First-principles data

| crystal | space group | case | method | remark | result | measured |
|---|---|---|---|---|---|---|
| ZrTaO4 | I41md | - | DFT (r2SCAN) | - | nearest neighbours (Ta–O) 2.01 Å; nearest neighbours (Zr–O) 2.08 Å | - |
| a-O0.6364La0.1818Hf0.1818 | - | hafnium-site cerium, average over sites | DFT (r2SCAN) | the same calculation in HSE06 failed its lab check; a learned potential made the glass | transition level above valence band (+1/0) 0.19 eV; transition level above valence band (0/-1) 2.80 eV | - |
| monoclinic indium digermanate | - | hole transport | HSE06 + spin-orbit coupling | - | Seebeck coefficient at 900 K (doping 1e+18 per cm³) 855 μV/K; Seebeck coefficient at 900 K (doping 1e+19 per cm³) 657 μV/K; Seebeck coefficient at 900 K (doping 1e+20 per cm³) 458 μV/K; Seebeck coefficient at 900 K (doping 1e+21 per cm³) 263 μV/K | - |
| Pb2CmSbO6 | C2/c, No. 15 | - | DFT (r2SCAN) | - | field gradient Vzz (Pb) -17.3 ×10²¹ V/m²; field gradient's asymmetry (Pb) 0.36; field gradient Vzz (Sb) 3.88 ×10²¹ V/m²; field gradient's asymmetry (Sb) 0.28; quadrupole coupling size (Sb) 50.9 MHz; highest NQR line (Sb) 15.0 MHz | - |
| RbInBiH | P3m1, No. 156 | - | r2SCAN+rVV10 | doubtful: the gap is so narrow that the bands may be inverted | hole mass (harmonic mean over directions) 0.068 m_e | - |
| Mg17GaAl11 | Cm | (001) surface, ending in half a plane of Mg over 2 Mg, 2 Al, Mg, 2 Mg, Mg and 3 Al | DFT (r2SCAN) | - | work function 3.62 eV | - |
| lanthanum indium oxide | P63cm, No. 185 | - | DFT (r2SCAN) | - | powder d 0.46 pm/V; largest d with pump and harmonic polarised alike 0.49 pm/V; Miller ratio 0.014 pm/V | - |
| Tb4Bi3 | I-43d, No. 220 | - | r2SCAN+rVV10 | - | states at the Fermi level 0.59 per eV per atom | - |
| CsRbTe | P4/nmm, No. 129 | -1.5% (001) biaxial strain | PBEsol+D3(BJ)-ATM | - | lowest optical phonon at the zone centre (negative if imaginary) 39.57 cm⁻¹; mean electronic relative permittivity 3.696; long-wavelength refractive index (mean over directions) 1.922; birefringence (extraordinary less ordinary index) 0.013 | - |
| YMnC | P42/mmc, No. 131 | - | PET-OMat-S (machine-learned potential) | not the ground state | bulk modulus 102 GPa | - |
| Ba2LaNbO6 | C2/m, No. 12 | vacancy on the oxygen sublattice, atomic position 4i: 0.27, 0, 0.2 | r2SCAN with HSE06 band edges | further charges may be stable | zero phonon line (hole capture at charge +1) 3.73 eV; relaxation energy (hole capture at charge +1) 0.97 eV; mean phonon energy (hole capture at charge +1) 50 meV; lower bound on the Huang Rhys factor (hole capture at charge +1) 19.3; classical barrier to nonradiative capture (hole capture at charge +1) 1.97 eV; emission peak if radiative (hole capture at charge +1) 2.76 eV | - |
| SrLaFe2HO5 | P4/mmm | - | r2SCAN+U | - | calculated band gap 2.46 eV | - |
| Ca2AcRuO6 | Pc, No. 7 | - | DFT (r2SCAN) | - | hole mass (at 6° from the normal to the ab plane) 14 m_e; hole mass (along b) 15 m_e; hole mass (at 6° from a) 29 m_e | - |
| PbSnS2 | Amm2, No. 38 | -1% (001) biaxial strain | MS0 | - | calculated band gap 0.44 eV | unstrained PbSnS2 (Pnma): optical gap = 1.05 eV |
| GeTeCl2 | Pnna, No. 52 | - | r2SCAN+rVV10 | - | density 3.56 g/cm³; energy above competing phases 36 meV/atom; cohesive energy 3.00 eV/atom | - |
| ordered Ba0.5Ca2.5Zn2 | P4/mmm, No. 123 | - | DFT (r2SCAN) | - | width of hyperbolic range 0.00 eV; mean interband ε2 from 800 to 2500 nm 24 | - |
| Cs3Ag2F9 | P-3m1, No. 164 | - | DFT (r2SCAN) | - | energy above hull 25 meV/atom; cohesive energy 3.17 eV/atom; density 4.86 g/cm³ | - |
| SrHfP2O8 | C2/m, No. 12 | phosphorus-site germanium, 1 in every 6 substituted | hybrid DFT (HSE06) | - | calculated widest gap near the Fermi level 4.319 eV; calculated gap between filled and empty levels 2.435 eV; net spin moment of the cell 1 μB; largest spin moment on one atom 0.798 μB | - |
| In5SnSb3Te | P1 | - | QSGW | - | calculated band gap 0.29 eV | - |
| Cs2SnAs2 | Ibam, No. 72 | - | r2SCAN+rVV10 | - | net moment 0.00 μB per atom | - |
| PdO2F2 | P-1 | - | r2SCAN+D3(BJ) | - | lattice constant a 4.684 Å; lattice constant b 5.403 Å; lattice constant c 5.650 Å; density 4.732 g/cm³; mean distance to the nearest neighbour 1.712 Å; shortest distance from O to its first shell of neighbours 1.293 Å | - |
| Rb2ZnPu3O12 | P-1 | - | r2SCAN+U | - | magnetisation 0.076 T | - |
| Sc8CP3Se3 | R-3m, No. 166 | - | DFT (r2SCAN) | - | electrons per atom (filled shells, Sc 3d) 1.9; band centre from the Fermi level (filled shells, Sc 3d) -2.88 eV; electrons per atom (filled shells, C 2p) 3.5; band centre from the Fermi level (filled shells, C 2p) -2.64 eV; electrons per atom (filled shells, P 3p) 4.1; band centre from the Fermi level (filled shells, P 3p) -3.41 eV | - |
| Ti4MnCo3 | P4/mmm, No. 123 | - | DFT (r2SCAN) | - | states at the Fermi level per eV per atom of its element (Ti 3d) 0.49; states at the Fermi level per eV per atom of its element (Mn 3d) 0.34; states at the Fermi level per eV per atom of its element (Co 3d) 0.18 | - |
| BaLa4Cu5O12 | P4/m, No. 83 | - | DFT (r2SCAN) | - | Neel temperature 259 K; mean field temperature 459 K; Curie Weiss temperature -368 K; magnon bandwidth 490 meV; fastest magnon speed 190 km/s; slowest magnon speed 73 km/s | - |
| Zr3Ir2NiZnAl2 | Amm2, No. 38 | - | DFT-PBEsol | - | energy of formation -0.76 eV per atom | - |
| aluminum nitride (10-10) with a copper overlayer | - | - | r2SCAN with HSE06 band edges | this method failed its lab check | electron barrier 3.09 eV; hole barrier 2.51 eV | - |
| difluorochlorine(III) tetrafluoroborate | P21/c, No. 14 | - | r2SCAN+rVV10 | - | distance to the next valence band 0.00 eV | - |
| V2ZnGa | P4/mmm, No. 123 | - | DFT (r2SCAN) | - | quadrupole coupling size (Zn) 18.3 MHz; highest NQR line (Zn) 5.49 MHz; field gradient Vzz (Ga) -7.37 ×10²¹ V/m²; field gradient's asymmetry (Ga) 0.00; quadrupole coupling size (Ga) 30.5 MHz; highest NQR line (Ga) 15.2 MHz | - |
| BaGa2O4 | Ama2 | holes | HSE06 + spin-orbit coupling | - | Seebeck coefficient at 300 K (doping 1e+18 per cm³) 683 μV/K; Seebeck coefficient at 300 K (doping 1e+19 per cm³) 486 μV/K; Seebeck coefficient at 300 K (doping 1e+20 per cm³) 296 μV/K; Seebeck coefficient at 300 K (doping 1e+21 per cm³) 137 μV/K | - |
| Rb2U3SnS8 | R3m, No. 160 | - | r2SCAN+rVV10 | - | energy of formation -1.50 eV per atom | - |
| AlTiVO6 | P42nm, No. 102 | - | DFT (r2SCAN) | - | field gradient Vzz (Al) 1.33 ×10²¹ V/m²; field gradient's asymmetry (Al) 0.21; quadrupole coupling size (Al) 4.73 MHz; highest NQR line (Al) 1.41 MHz; field gradient Vzz (Ti) 1.33 ×10²¹ V/m²; field gradient's asymmetry (Ti) 0.24 | - |